compound  symmetry  theory  states at the Fermi level [per eV per atom]
Na2InPaTe4  P2/m  r2SCAN+rVV10  0.36
tetragonal Ru2In2Ga  P4/mbm, #127  r2SCAN meta-GGA  0.43
rhombohedral Y3MgRh8  R3m, #160  r2SCAN meta-GGA  0.56
tetragonal ThRh4B4  P42/nmc, #137  r2SCAN meta-GGA  0.35
Rh3Ir2Pt  P4/mmm  r2SCAN meta-GGA  1.12
rhombohedral Y8Bi3SbTe4  R-3m, #166  r2SCAN+rVV10  0.39
WRuIr2  Ama2  r2SCAN meta-GGA  0.39
orthorhombic FrYbMnSe3  Cmcm, #63  r2SCAN+rVV10  0.56
orthorhombic Y6Ru5Cu  Immm, #71  r2SCAN meta-GGA  0.53
NiPd8Pt2  C2/m  r2SCAN meta-GGA  1.15
monoclinic Ca2PtInO6  P21/c, #14  r2SCAN meta-GGA  0.43
orthorhombic BaLaAg10  Pmmm, #47  r2SCAN meta-GGA  0.47